Nb2TaRh (space group No. 123) | DFT-PBEsol | unit-cell volume: 66.38 Å³ | number of formula units Z: 1
LiMo2O4 (space group No. 2) | r²SCAN+U | unit-cell volume: 74.83 Å³ | number of atoms in the cell: 7 | volume per atom: 10.69 Å³
hcp Hf | PW91 | unit cell volume (2 atoms): 44.82 Å³
ordered Ga0.5Al1.5BP3 (space group No. 156) | PET-OMAD-S (machine-learned potential) | volume of the conventional unit cell: 207.2 Å³ | number of atoms in the cell: 12
BiCuSe2 (space group No. 156) | r²SCAN+rVV10 | conventional cell volume (Z = 2): 192.2 Å³
CaRhAs (space group P42/mmc) | DFT-PBEsol | unit-cell volume (6 atoms): 143.8 Å³
Ti2Cd (space group No. 139) | DFT-PBEsol | unit cell volume: 105.7 Å³ | number of atoms in the cell: 6
ordered Mg0.5Zn0.5Si2O5 (space group No. 38) | rigid-ion Morse (force field) (remark: doubtful: it relaxed to a cell whose proportions differ from the given one's by over 8%) | unit cell volume (32 atoms): 320.7 Å³
Cu3SiSe4 (space group No. 121) | r²SCAN+rVV10 | volume of the unit cell: 323.8 Å³ | number of atoms in the cell: 16
CaGa2ZrO6 (space group No. 155) | MACE-MPA-0 (machine-learned potential) | conventional cell volume (hexagonal axes): 333.3 Å³ | number of formula units Z: 3
CdHg2S3 (space group No. 44) | PET-OMat-S (machine-learned potential) | conventional cell volume: 320.3 Å³ | number of atoms in the cell: 12
MgIrF6 (space group No. 148) | r²SCAN+D3(BJ) | cell volume (hexagonal axes): 291.9 Å³ | number of formula units Z: 3 | volume per atom: 12.16 Å³
CsIr2Ge2 (space group No. 139) | DFT-r2SCAN | conventional cell volume: 250.2 Å³ | number of atoms in the cell: 10 | volume per atom: 25.02 Å³
Ra2InSb2F (space group No. 132) | r²SCAN+rVV10 | cell volume V: 412.9 Å³ | number of atoms in the cell: 12
Zn3AlCrN4 (space group No. 160) | DFT-r2SCAN | unit cell volume (hexagonal axes, 27 atoms): 318.9 Å³
TaNbP2 (space group No. 7) | DFT-PBE | conventional cell volume: 127.5 Å³ | number of formula units Z: 2